Calculated properties

Crystal & Symmetry & Method & Result \\
\hline
PtSiS & R3 & r²SCAN+rVV10 & volume of the conventional unit cell (hexagonal axes, 36 atoms) 583.2 Å³ \\
VMo3Te8 & Pm & r²SCAN+D3(BJ) & volume of the unit cell (Z = 1) 298.9 Å³ \\
LiAu7O4 & C2/m & SevenNet-l3i5 (machine-learned potential) & unit cell volume (24 atoms) 401.1 Å³ \\
Ca4RhZn & C2/c & DFT (r2SCAN) & unit cell volume 699.8 Å³; number of atoms in the cell 24 \\
Zr4Si2CN & P-3m1 & DFT-PBEsol & unit cell volume (Z = 1) 123.6 Å³ \\
Sc2SiI2 & R-3m & DFT (r2SCAN) & volume of the unit cell (hexagonal axes) 438.2 Å³; number of atoms in the cell 15; volume per atom 29.21 Å³ \\
RbFeMo2O8 & P-3m1 & revPBE & unit-cell volume (12 atoms) 241.9 Å³; volume per atom 20.16 Å³ \\
BaSrNb2O6 & Fm-3m & SevenNet-l3i5 (machine-learned potential) & unit-cell volume (40 atoms) 561.3 Å³ \\
Ti10AlGa & C2/m & DFT (r2SCAN) & cell volume V 400.9 Å³; number of formula units Z 2 \\
MoAl12 & Im-3 & DFT (r2SCAN) & unit cell volume 428.0 Å³; number of formula units Z 2 \\
LaPO4 & Cmcm & SevenNet-0 (machine-learned potential) & unit-cell volume 286.3 Å³; number of formula units Z 4 \\
Tl3NdSe3 & P21/m & r²SCAN+rVV10 & unit-cell volume (14 atoms) 462.3 Å³ \\
InGaO3 & R3 & MACE-MPA-0+D3(BJ) (machine-learned potential) & volume of the unit cell (hexagonal axes, 30 atoms) 351.3 Å³; volume per atom 11.71 Å³ \\
TaMoAu & Cmmm & PET-OMat-S (machine-learned potential) & unit cell volume (12 atoms) 203.9 Å³ \\
NaSbTe2 & R3m & DFT (r2SCAN) & unit-cell volume (hexagonal axes) 387.8 Å³; number of atoms in the cell 12 \\
SnPb2CGe2 & I-4m2 & DFT-PBEsol & unit cell volume 311.3 Å³; number of atoms in the cell 12; volume per atom 25.94 Å³ \\